Calculated properties

Task: estimate the DFT-r2SCAN result for Ag4Au2TaNbSe3S5 (space group Pm).
Answer: cell volume 447.0 Å³ and number of formula units Z 1

Task: estimate the DFT-HSE06 result for ScZrSnC (space group P6_3mc).
Answer: cell volume 143.7 Å³, number of atoms in the cell 8 and volume per atom 17.96 Å³

Task: estimate the MACE-MPA-0 (machine-learned potential) result for Pb2CdSSe2 (space group I4mm).
Answer: cell volume V 325.6 Å³ and number of formula units Z 2

Q: What does DFT-r2SCAN give for Zr4AlGe (space group P4/mcc)?
A: The volume of the conventional unit cell (12 atoms) is 246.1 Å³.

Q: What does EAM (force field) give for Pt5Ni7 (space group Cm)?
A: The volume of the conventional unit cell is 294.1 Å³, the number of formula units Z is 2 and the volume per atom is 12.25 Å³.

Task: estimate the DFT-r2SCAN result for ScMn6Ga2Sn4 (space group P6/mmm).
Answer: unit cell volume 235.0 Å³, number of atoms in the cell 13 and volume per atom 18.08 Å³

Q: What does DFT-r2SCAN give for W3Ru (space group Immm)?
A: The volume of the conventional unit cell is 123.4 Å³, the number of formula units Z is 2 and the volume per atom is 15.43 Å³.

Task: estimate the PBE+U result for LiFe2Al3O8 (space group R3m).
Answer: cell volume V (hexagonal axes, Z = 3) 413.7 Å³ and volume per atom 9.850 Å³

Q: What does r²SCAN+rVV10 give for La2LuScO6 (space group P3m1)?
A: The conventional cell volume (Z = 1) is 140.7 Å³ and the volume per atom is 14.07 Å³.

Q: What does MACE-MPA-0 (machine-learned potential) give for Ru2GeHf (space group P4/mmm)?
A: The cell volume is 61.18 Å³, the number of formula units Z is 1 and the volume per atom is 15.30 Å³.

Task: estimate the r²SCAN+U result for TlFeCrF6 (space group Imma).
Answer: cell volume V 546.5 Å³, number of atoms in the cell 36 and volume per atom 15.18 Å³

Q: What does DFT-r2SCAN give for KSnP (space group P6_3mc)?
A: The unit cell volume (6 atoms) is 177.5 Å³.

Q: What does DFT-PBE give for Cs2TlMoF6 (space group Fm-3m)?
A: The volume of the unit cell (Z = 4) is 873.6 Å³.

Task: estimate the DFT-HSE06 result for zinc-blende ZnTe.
Answer: cell volume V 232.3 Å³ and number of formula units Z 4

Q: What does DFT-HSE06 give for Ni2SeO (space group Fmmm)?
A: The cell volume V (32 atoms) is 445.0 Å³.

Q: What does DFT-PBEsol give for LaRu2Si2 (space group I4/mmm)?
A: The unit cell volume is 173.6 Å³ and the number of formula units Z is 2.